crystal	space group	functional	formation energy from the elements [eV atom⁻¹]
ScSnO2F	P4mm	r2SCAN meta-GGA	-2.9
Ni7Pd2B8	C2/m	r2SCAN meta-GGA	-0.2